Compound  Symmetry  Case  Method  100 × F_cubic/F_harmonic at classical thermal displacements  Percentage contribution of four-phonon processes to the scattering of heat-carrying phonons  Percentage contribution of tunneling to thermal conductivity
cubic ZnIn2S4  Fd-3m  at 300 K  r2SCAN  18  9  6